a fit to the RPA's screening (on r2SCAN's bands) run on Hg2GeO4 (Fddd, orthorhombic) finished: reciprocal screening length = 1.36 Å⁻¹
a fit to the RPA's screening (on r2SCAN's bands) run on CsCdAs (P6_3/mmc, hexagonal) finished: reciprocal screening length = 1.10 Å⁻¹
a fit to the RPA's screening (on r2SCAN's bands) run on tellurium dioxide (Fdd2, orthorhombic) finished: reciprocal screening length = 1.31 Å⁻¹
a fit to the RPA's screening (on r2SCAN's bands) run on thallous phosphate (P6_3, hexagonal) finished: reciprocal screening length = 1.23 Å⁻¹
a fit to the RPA's screening (on r2SCAN's bands) run on indium(I) chloride (R3, rhombohedral) finished: reciprocal screening length = 1.16 Å⁻¹
a fit to the RPA's screening (on r2SCAN's bands) run on Rb2SnI2Br4 (I4/m, tetragonal) finished: reciprocal screening length = 1.17 Å⁻¹
a fit to the RPA's screening (on r2SCAN's bands) run on KAg3S2 (Fd-3m) finished: reciprocal screening length = 1.27 Å⁻¹
a fit to the RPA's screening (on r2SCAN's bands) run on CuNbI6 (P1, triclinic) finished: reciprocal screening length = 1.14 Å⁻¹